Computed values

hexagonal ScCd$_2$ (space group #180), (11-20) face by r²SCAN -> work function 3.92 eV
tetragonal MnCoAl$_2$ (space group #123), (110) face, terminated by half a plane of Al, with MnCo beneath by r²SCAN -> work function 4.13 eV
tetragonal Nb$_5$As$_4$ (space group #87), (110) face by GGA-PBEsol -> work function 4.12 eV
tetragonal Sc$_2$NiAl (space group #123), (110) face, film 11.3 angstroms in thickness by mBEEF -> work function 3.83 eV
SrIrNiZn, slab model of the (11-20) surface, about 8 Å thick, with cobalt in place of the outermost iridium by HSE (remark: doubtful) -> work function 3.38 eV
NiPdSi2 (space group P21/m), (001) surface, ending in Si over Pd by r²SCAN -> work function 4.59 eV
cubic RhPtGe (space group #216), (110) face, film 6.1 angstroms in thickness by HSE -> work function 5.28 eV
rhombohedral Ni$_3$Au$_2$In$_2$ (space group #166), (0001) face, film 20.0 angstroms in thickness by LDA -> work function 4.97 eV
monoclinic Nd$_2$PdAu$_2$ (space group #12), (100) face by r²SCAN -> work function 3.49 eV
rhombohedral Co$_2$Ir$_3$ (space group #166), (10-11) face, Co-terminated, with Co beneath by r²SCAN -> work function 4.80 eV
hexagonal Ca$_2$PdAuAs$_2$ (space group #187), (10-10) face, PdAs-terminated, with AuAs beneath by r²SCAN -> work function 4.92 eV
tetragonal Ni$_2$Pd$_5$Sb (space group #139), (112) face by r²SCAN -> work function 4.53 eV
rhombohedral monostrontium ruthenate (space group #167), (10-11) face, terminated by half a plane of SrO, with O beneath by r²SCAN -> work function 3.87 eV; vs lab value: SrRuO3 (Pnma): work function = 5.3 eV (approximate value)
monoclinic PtGaS (space group #14), (22-1) face by r²SCAN -> work function 5.40 eV
tetragonal Ti$_2$Os (space group #139), (103) face by r²SCAN -> work function 4.62 eV
hexagonal HoAgSn (space group #186), (0001) face, Ho-terminated, with Sn beneath by r²SCAN -> work function 3.12 eV